{"compound": "PbVO2(SeO3)F", "space_group": "Pbca", "method": "HSE06+D3", "volume of the conventional unit cell [Å³]": 1018, "number of formula units Z": 8}
{"compound": "rock salt yttrium nitride", "space_group": "Fm-3m", "method": "BLYP", "volume of the conventional unit cell [Å³]": 121.7, "number of formula units Z": 4, "volume per atom [Å³]": 15.21}
{"compound": "FeOCl·H2O", "space_group": "P2_1", "method": "r2SCAN+rVV10", "volume of the conventional unit cell [Å³]": 160.6, "number of formula units Z": 2}
{"compound": "cesium silver antimony chloride", "space_group": "P4mm", "method": "r2SCAN+rVV10", "volume of the conventional unit cell (10 atoms) [Å³]": 301.3}
{"compound": "tetragonal zircon BVO", "space_group": "I4_1/amd", "method": "LDA+U", "volume of the conventional unit cell [Å³]": 341.3, "number of formula units Z": 4}
{"compound": "Mg2Ni8ZnAu", "space_group": "P-4m2", "method": "PBEsol", "volume of the conventional unit cell [Å³]": 147.7, "number of atoms in the cell": 12, "volume per atom [Å³]": 12.31}
{"compound": "BaPdCl6", "space_group": "C2/c", "method": "r2SCAN+rVV10", "volume of the conventional unit cell (32 atoms) [Å³]": 849.9}
{"compound": "Ga3Al4P6N", "space_group": "R3m", "method": "r2SCAN", "volume of the conventional unit cell (hexagonal axes, 42 atoms) [Å³]": 803.2}
{"compound": "Sn14RuTe13", "space_group": "R-3", "method": "PBEsol", "volume of the conventional unit cell (hexagonal axes) [Å³]": 2474, "number of atoms in the cell": 84}
{"compound": "MoGeSi", "space_group": "F222", "method": "SevenNet-l3i5 (machine-learned potential)", "volume of the conventional unit cell (Z = 8) [Å³]": 351.5}
{"compound": "ArSi3O6", "space_group": "R-3m", "method": "r2SCAN", "volume of the conventional unit cell (hexagonal axes) [Å³]": 919.2, "number of formula units Z": 6}
{"compound": "Cu2Al2SeS3", "space_group": "C2", "method": "r2SCANh", "volume of the conventional unit cell (16 atoms) [Å³]": 306.1, "volume per atom [Å³]": 19.13}
{"compound": "Sm4ThCo2B6", "space_group": "R-3m", "method": "r2SCAN", "volume of the conventional unit cell (hexagonal axes, Z = 3) [Å³]": 605.3}
{"compound": "TaSiC2", "space_group": "P3m1", "method": "PET-OMAD-S (machine-learned potential)", "volume of the conventional unit cell (12 atoms) [Å³]": 146.2}
{"compound": "Sc2YS", "space_group": "R-3m", "method": "SCAN", "volume of the conventional unit cell (hexagonal axes, 12 atoms) [Å³]": 287.2, "volume per atom [Å³]": 23.94}
{"compound": "Mn3NiAs", "space_group": "P-4m2", "method": "HSE06", "volume of the conventional unit cell (5 atoms) [Å³]": 101.4}